[r2SCAN+rVV10] tetragonal CdGeAs2(110) on top of tetragonal AlInP2(100) [zincblende (110)], lattice match 3: interfacial separation energy per unit area = 0.95 J m⁻², closest atomic contact across the interface = 2.33 Å, interface dipole = -0.15 eV
[r2SCAN+rVV10] rhombohedral RbNdSe2(10-14) on top of tetragonal HfSiO4(101): work of separation (WoS) = 1.03 J m⁻², minimum distance across the interface d_min = 2.34 Å, interface dipole = 0.676 eV
[r2SCAN+rVV10] cubic LaAlO3(100) on top of orthorhombic Ag2O3(010): work of separation (WoS) = 1.94 J m⁻², minimum distance across the interface d_min = 1.85 Å, interface dipole = -0.16 eV
[r2SCAN+rVV10] orthorhombic Pd3Te2(010) on top of tetragonal CdZnTe2(001) [zincblende (100)] (remark: this method failed a lab check: work of separation): work of separation (WoS) = 0.821 J m⁻²